Calculated properties

Formula, Space group, Method, Remark, Result
HfSiC2, P6_3mc, MACE-MPA-0 (machine-learned potential), doubtful: it relaxed to a cell whose proportions differ from the given one's by over 8%, volume of the unit cell 104.4 Å³; number of atoms in the cell 8; volume per atom 13.05 Å³
Ba2MnNi2, P-3m1, r²SCAN+rVV10, -, unit cell volume (Z = 1) 143.9 Å³
Ir2Co3AgAl6, P-3m1, PET-OMat-S (machine-learned potential), -, conventional cell volume (12 atoms) 158.1 Å³
Ir, Cmcm, vdW-DF-C09, -, unit cell volume 57.02 Å³; number of atoms in the cell 4